Calculated properties

Crystal, Symmetry, Method, Remark, Calculated least direct gap [eV]
Dy1 O6 Rb3 Tb2, #12, HSE06, 4f levels left out, 5.14